At the r²SCAN level, Hf8MnPt2 intermetallic (space group C2/m) shows a conventional cell volume (22 atoms) of 440.0 Å³.
According to r²SCAN, BiAsO4 (space group I41/a) has a conventional cell volume (24 atoms) of 304.3 Å³ and a volume per atom of 12.68 Å³.
According to r²SCAN, the copper palladium arsenide CuPdAs (space group P4/nmm) has a conventional cell volume of 89.34 Å³ and a number of atoms in the cell of 6.
According to PET-MAD-S 1.6 (machine-learned potential), Sr2RuGa intermetallic (space group R3m) has a conventional cell volume (hexagonal axes, Z = 3) of 390.2 Å³.
At the r²SCAN level, MgRuCuSi (space group F-43m) shows a conventional cell volume of 208.9 Å³, a number of formula units Z of 4 and a volume per atom of 13.05 Å³.
According to r²SCAN, Ca9In10Si12O48 (space group F222) has a conventional cell volume of 3716 Å³, a number of atoms in the cell of 316 and a volume per atom of 11.76 Å³.
At the r²SCAN level, MgPt8 intermetallic (space group I4/mmm) shows a conventional cell volume (Z = 2) of 273.7 Å³ and a volume per atom of 15.21 Å³.
According to PET-OMat-S (machine-learned potential), the lithium titanium cobalt silicide Li3TiCo8Si4 (space group Pm-3m) has a conventional cell volume (Z = 1) of 169.5 Å³ and a volume per atom of 10.59 Å³.
At the r²SCAN level, RbBi2O2F3 (space group Cmcm) shows a conventional cell volume of 542.4 Å³, a number of atoms in the cell of 32 and a volume per atom of 16.95 Å³.
According to r²SCAN, Cd5ZnS4Se2 (space group Cm) has a conventional cell volume of 610.0 Å³ and a number of formula units Z of 2.
According to GGA-PBE, BiMn2AsO6 (space group R3) has a conventional cell volume (hexagonal axes, 30 atoms) of 393.5 Å³.
At the SevenNet-0 (machine-learned potential) level, SnGeSb4Se8 (space group Cm) shows a conventional cell volume (28 atoms) of 824.3 Å³ and a volume per atom of 29.44 Å³.
According to r2SCAN+rVV10, GeAl2O4 (space group Ama2) has a conventional cell volume (28 atoms) of 378.5 Å³.
At the r²SCAN level, Ir8Pd (space group I4/mmm) shows a conventional cell volume (18 atoms) of 258.5 Å³ and a volume per atom of 14.36 Å³.
According to vdW-DF-cx, Rh2Ru intermetallic (space group Immm) has a conventional cell volume (6 atoms) of 81.59 Å³.
At the r²SCAN level, the barium platinum zinc arsenide Ba3Pt2Zn2As4 (space group C2/m) shows a conventional cell volume of 538.6 Å³ and a number of atoms in the cell of 22.